DFT results

- Li3CrCl6 (C2/m): r2SCAN+rVV10 cell volume (Z = 2) 382.6 Å³, volume per atom 19.13 Å³
- In2AlAs3 (P3m1): r2SCAN+rVV10 cell volume 314.7 Å³, number of atoms in the cell 12, volume per atom 26.23 Å³
- NbRhAl2 (Cmmm): DFT-r2SCAN cell volume (Z = 2) 119.3 Å³
- Li4Ta3NbO12 (R3): DFT-HSE06 cell volume (hexagonal axes) 630.6 Å³, number of formula units Z 3
- diplatinum silicide (Fm-3m): TM cell volume (12 atoms) 182.5 Å³
- hafnium monosilicide (Fm-3m): MACE-MPA-0 (machine-learned potential) cell volume (8 atoms) 152.0 Å³, volume per atom 19.00 Å³
- In3AlN4 (R3m): WC cell volume (hexagonal axes) 346.8 Å³, number of formula units Z 3, volume per atom 14.45 Å³
- TlSbSi2Se6 (P-1): r2SCAN+rVV10 cell volume (20 atoms) 602.2 Å³
- NbCuSi (Pnma): DFT-r2SCAN cell volume 167.2 Å³, number of atoms in the cell 12, volume per atom 13.93 Å³
- Ba2BiRhO5 (Ima2): r2SCAN+rVV10 cell volume (Z = 4) 579.6 Å³
- HfRu2Ti (P4/mmm): rSCAN cell volume 62.70 Å³, number of formula units Z 1
- rutile tantalum dioxide (P42/mnm): MACE-MPA-0 (machine-learned potential) cell volume (6 atoms) 71.71 Å³
- SrLuAgS3 (Cmcm): DFT-HSE06 cell volume (24 atoms) 541.1 Å³, volume per atom 22.55 Å³
- AuIn2SnBi (P3m1): DFT-r2SCAN cell volume (Z = 1) 136.8 Å³, volume per atom 27.36 Å³
- LaAgO2 (R-3m): PET-OMAD-S (machine-learned potential) cell volume (hexagonal axes, 12 atoms) 226.4 Å³, volume per atom 18.87 Å³
- erbium disilicide (P6/mmm): DFT (LDA) cell volume 52.74 Å³, number of formula units Z 1, volume per atom 17.58 Å³
- Au3NiSn4 (P2/m): DFT-PBE cell volume (8 atoms) 176.7 Å³, volume per atom 22.08 Å³
- ordered BiAl0.5Ga0.5O3 (R3): r2SCAN+rVV10 cell volume (hexagonal axes) 343.7 Å³, number of atoms in the cell 30
- Ca2HgNP (P4/mmm): TM cell volume (5 atoms) 99.06 Å³
- ZnAl3AsSe4 (P1): DFT-r2SCAN cell volume (9 atoms) 216.2 Å³
- B2Ga4As3Sb3 (P3m1): DFT (LDA) cell volume 262.7 Å³, number of atoms in the cell 12
- VGe2I6 (C2/m): r2SCAN+rVV10 cell volume (Z = 2) 620.5 Å³, volume per atom 34.47 Å³
- Ca3GeS4 (Pmn21): DFT-HSE06 cell volume 369.4 Å³, number of formula units Z 2, volume per atom 23.09 Å³
- MoNi2ZnP3 (Pm): r2SCAN+rVV10 cell volume 940.1 Å³, number of atoms in the cell 70